Computed values

Crystal, Space group, Functional, Average Bader volume of Nb [Å³], Average Bader volume of In [Å³], Average Bader volume of B [Å³]
Nb2InB, P6_3/mmc, DFT (r2SCAN), 15.0, 23.9, 12.2